When Ga<sub>5</sub>N<sub>4</sub>Sb (#160) is calculated with SOGGA11, the cell volume (hexagonal axes, Z = 3) is 423.6 Å³ and the volume per atom is 14.12 Å³.
We ran PET-OMat-S (machine-learned potential) on Co2Mn (I4/mcm) and found that its unit cell volume is 133.7 Å³ and its number of formula units Z is 4.
We ran GFN1-xTB (tight binding) on ScGa<sub>3</sub>O<sub>6</sub> (#8) and found that its unit-cell volume is 206.7 Å³ and its number of formula units Z is 2.
We ran r2SCAN+rVV10 on MgGe<sub>2</sub>Te<sub>2</sub> (#164) and found that its conventional cell volume is 139.6 Å³ and its number of formula units Z is 1.
We ran PET-OMat-S (machine-learned potential) on Ti<sub>2</sub>Fe<sub>3</sub>Al (#123) and found that its unit cell volume (Z = 1) is 75.15 Å³.
When Sn<sub>2</sub>HfTiO<sub>6</sub> (#225) is calculated with PET-OMAD-S (machine-learned potential), the unit-cell volume is 509.6 Å³ and the number of atoms in the cell is 40.
We ran r2SCAN+rVV10 on Ho2NBrCl2 (C2/m) and found that its conventional cell volume (Z = 4) is 536.2 Å³.
We ran HSE06 on Ca<sub>2</sub>Mn<sub>2</sub>Ge<sub>2</sub>C (#12) (remark: doubtful) and found that its unit-cell volume is 270.4 Å³, its number of atoms in the cell is 14 and its volume per atom is 19.31 Å³.
When Cd2Mn3CrO8 (R-3) is calculated with r2SCAN, the conventional cell volume (hexagonal axes) is 491.4 Å³ and the number of atoms in the cell is 42.
When YAu<sub>5</sub> (#216) is calculated with r2SCAN, the unit cell volume is 466.9 Å³ and the number of formula units Z is 4.
We ran PET-MAD-S 1.6 (machine-learned potential) on LiScTe<sub>2</sub> (#166) and found that its conventional cell volume (hexagonal axes) is 312.5 Å³ and its number of atoms in the cell is 12.
When Ba4N2BrI (C2/m) is calculated with PBEsol (remark: doubtful: it relaxed to a cell whose proportions differ from the given one's by over 8%), the unit cell volume is 469.1 Å³ and the number of formula units Z is 2.
When Mg4SSeTe2 (Aem2, #39) is calculated with LDA, the conventional cell volume is 903.8 Å³ and the number of formula units Z is 4.
We ran r2SCAN on La<sub>2</sub>Mg<sub>4</sub>RhAu (#38) and found that its volume of the unit cell is 383.5 Å³, its number of formula units Z is 2 and its volume per atom is 23.97 Å³.
We ran HSE06 on HfZr2SnO8 (P-42m) and found that its unit-cell volume (Z = 1) is 132.6 Å³.
We ran PBEsol on Ba<sub>2</sub>CuO<sub>3</sub> (#71) and found that its conventional cell volume (Z = 2) is 200.8 Å³.
When CaRh<sub>3</sub>Ga<sub>2</sub> (#191) is calculated with PET-MAD-S 1.6 (machine-learned potential), the unit-cell volume is 102.8 Å³, the number of atoms in the cell is 6 and the volume per atom is 17.14 Å³.
We ran r2SCAN on LaNiRhGaSn (#129) and found that its volume of the conventional unit cell (Z = 2) is 198.3 Å³.
When ScRhGa (P-6m2) is calculated with r2SCAN, the unit cell volume is 50.05 Å³, the number of atoms in the cell is 3 and the volume per atom is 16.68 Å³.
When Rb<sub>2</sub>Na<sub>2</sub>SeTe (#99) is calculated with PET-OMAD-S (machine-learned potential), the conventional cell volume is 200.3 Å³ and the number of atoms in the cell is 6.
When PtZr2S3Se3 (P3m1) is calculated with HSE06+D3(BJ), the unit cell volume is 190.9 Å³ and the number of atoms in the cell is 9.
When WMoSn (#139) is calculated with PBEsol, the cell volume (Z = 4) is 220.7 Å³.
When Mg<sub>8</sub>Pt<sub>4</sub>B (#227) is calculated with r2SCAN, the cell volume is 1835 Å³ and the number of formula units Z is 8.
When Ti<sub>6</sub>Bi<sub>2</sub>As (#189) is calculated with r2SCAN, the unit cell volume is 167.9 Å³ and the number of atoms in the cell is 9.